{"compound": "211 MAX phase Nb2AlC", "method": "r2SCAN", "resistivity at 300 K of a square wire 8 nm wide in r2SCAN, with any correction for spin-orbit coupling [μΩ cm]": 20.6, "Drude lifetime of the electrons at 300 K in r2SCAN, with any correction for spin-orbit coupling [fs]": 13.3, "phonon-limited resistivity at 77 K by Ziman's formula in r2SCAN, with any correction for spin-orbit coupling [μΩ cm]": 1.57, "plasma energy in r2SCAN, with any correction for spin-orbit coupling [eV]": 4.76, "rise of the phonon-limited resistivity with temperature at 300 K in r2SCAN, with any correction for spin-orbit coupling [% per K]": 0.425, "ratio of the highest to the lowest resistivity by direction in r2SCAN, with any correction for spin-orbit coupling": 5.05}